DFT results

CuAu-type NiPt was studied in r²SCAN with spin-orbit coupling, self-consistent, where its magnetic anisotropy constant K (r²SCAN, self-consistent) equals 3.27 MJ/m³ and its self-consistent r2SCAN magnetic anisotropy energy per magnetic atom equals 0.535 meV.